Calculations on C₁₀Li in Cmmm with DFT (r2SCAN) yield a unit cell volume (22 atoms) of 195.6 Å³.
Calculations on Ga2CrCl8 in C2/m with r2SCAN+U+rVV10 yield a cell volume V (Z = 2) of 574.2 Å³.
Calculations on F₂₄Ti₇V in P-1 with r2SCAN+U yield a unit cell volume of 442.2 Å³ and a number of atoms in the cell of 32.
Calculations on InPb₃Pd₂ in Fmm2 with optPBE-vdW yield a unit cell volume of 574.0 Å³ and a number of formula units Z of 4.
Calculations on BaO₁₃S₄ in C2/c with PBE0 yield a unit cell volume of 1107 Å³, a number of formula units Z of 4 and a volume per atom of 15.37 Å³.
Calculations on Se₃Ti in Cmcm with DFT (LDA) yield a unit cell volume of 327.3 Å³, a number of formula units Z of 4 and a volume per atom of 20.45 Å³.
With DFT (PBEsol), we obtain for AlF₆In₂Na in Fm-3m a cell volume V (40 atoms) of 569.2 Å³ and a volume per atom of 14.23 Å³.
With DFT (r2SCAN), we obtain for MgPtSr₂ in Cmcm a cell volume (16 atoms) of 502.4 Å³.
Calculations on Cd₅MgSe₄Te₂ in P31m with DFT (r2SCAN) yield a volume of the conventional unit cell of 365.2 Å³ and a number of formula units Z of 1.
With DFT (r2SCAN), we obtain for Ca₃MgTe₄ in R-3m a cell volume V (hexagonal axes, 24 atoms) of 741.1 Å³.
With EAM (force field), we obtain for FeNi₃ in I4/mmm a cell volume (Z = 2) of 88.73 Å³ and a volume per atom of 11.09 Å³.
With MACE-MPA-0 (machine-learned potential), we obtain for cubic pyrochlore Ge₂O₇Sc₂ a unit cell volume (Z = 8) of 919.6 Å³ and a volume per atom of 10.45 Å³.
Calculations on LaNiO₃ in Imma with r2SCAN+SOC yield a volume of the conventional unit cell (20 atoms) of 222.3 Å³.
Calculations on Ni₃Zn₂ in R-3m with DFT (r2SCAN) yield a unit cell volume (hexagonal axes, 15 atoms) of 170.4 Å³.
Calculations on Cl₄Cu₂Mg in I-42m with DFT (PBEsol) yield a unit cell volume (14 atoms) of 298.9 Å³.
With DFT (LDA), we obtain for RbBaSb in P63/mmc a volume of the unit cell of 227.9 Å³ and a number of atoms in the cell of 6.
Calculations on Sc₃Sn in P6₃/mmc with CHGNet 0.3.0 (machine-learned potential) yield a conventional cell volume of 184.3 Å³ and a number of atoms in the cell of 8.
Calculations on GeO2 in C2221 with SevenNet-0+D3(BJ) (machine-learned potential) yield a volume of the conventional unit cell (24 atoms) of 382.9 Å³.
Calculations on KBiTi2O6 in I-42m with DFT (r2SCAN) yield a conventional cell volume of 235.0 Å³ and a number of atoms in the cell of 20.
With PET-OMat-S (machine-learned potential), we obtain for B1 CSi a conventional cell volume of 66.92 Å³ and a number of atoms in the cell of 8.
Calculations on BInNSb in P3m1 with SevenNet-0 (machine-learned potential) (remark: doubtful: it relaxed to a cell whose proportions differ from the given one's by over 8%) yield a conventional cell volume (Z = 2) of 128.6 Å³ and a volume per atom of 16.07 Å³.
With DFT (r2SCAN), we obtain for CdHg4Se5 in I-4 a unit cell volume of 590.6 Å³ and a number of atoms in the cell of 20.
Calculations on MgRu₂ScY₄ in R-3m with PET-OMat-S (machine-learned potential) yield a volume of the conventional unit cell (hexagonal axes) of 547.4 Å³ and a number of formula units Z of 3.
With DFT (PBEsol), we obtain for Cr₂Rh₂Ta₇V in Cm a unit cell volume of 373.7 Å³ and a number of formula units Z of 2.
Calculations on As₂SSe₂ in Cmc2₁ with optB88-vdW yield a cell volume V (Z = 4) of 538.2 Å³.
Calculations on AlHf₂Ni₄Zn in P-3m1 with DFT (r2SCAN) yield a unit-cell volume of 112.9 Å³ and a number of formula units Z of 1.
With r2SCAN+D4, we obtain for BSe in R3m a volume of the conventional unit cell (hexagonal axes, Z = 6) of 196.3 Å³.
Calculations on CCa₂Hg₂Te in P-6 with DFT (PBE) yield a unit-cell volume of 442.4 Å³ and a number of formula units Z of 3.
Calculations on BaN₄Si₂Sr in Cmc2₁ with DFT (PBEsol) yield a unit cell volume of 461.8 Å³ and a number of atoms in the cell of 32.
With DFT (PBEsol), we obtain for Cd₄SSeTe₂ in I-4 a cell volume of 481.5 Å³ and a number of atoms in the cell of 16.
With DFT (LDA), we obtain for BiPSc₂ in P6₃/mmc a volume of the unit cell of 168.4 Å³ and a number of formula units Z of 2.
Calculations on Cl₃Fr₂K in P-3m1 with PET-MAD-S 1.6 (machine-learned potential) yield a unit cell volume of 477.4 Å³, a number of formula units Z of 2 and a volume per atom of 39.78 Å³.